Computed values

With r²SCAN, of the electrons alone, at long wavelengths, we obtain for monoclinic NaAsS₂ (space group C2/c) a n of 2.545 and an optical anisotropy Δn of 1.039.